Computed values

| Compound | Space group | System | Method | First-shell Zn bond distance (max.) [Å] | Average strain perpendicular to the loading direction [%] |
|---|---|---|---|---|---|
| HgZn3S2Se2 | Pm, #6 | +2% uniaxial strain along [100] | hybrid DFT (HSE06) | 2.529 | -0.498 |